{"compound": "rhombohedral lithium niobate", "space_group": "R3c, no. 161", "method": "DFT-PBEsol", "unit cell volume (hexagonal axes, Z = 6) [Å³]": 315.3}
{"compound": "germanium carbide", "space_group": "P-6m2, no. 187", "method": "rev-vdW-DF2", "unit cell volume (4 atoms) [Å³]": 62.81}